{"compound": "BaSn2O3", "space_group": "C2", "system": "T = 300 K", "method": "r²SCAN", "median phonon mean free path for heat conduction [nm]": 20, "median group velocity v_g of the heat carriers [km s⁻¹]": 1.6, "median lifetime of heat-carrying phonons [ps]": 11}